Computed values

compound	symmetry	functional	remark	alloy formation enthalpy from the Pmm2 parent compounds Sr₄Ti₄O₁₁ and Sr₄Hf₄O₁₁ [meV per atom]
Hf3 O11 Sr4 Ti1	Pm, monoclinic	r2SCAN+D3(BJ)-ATM	doubtful: it includes the strain energy of another functional's geometry	8.025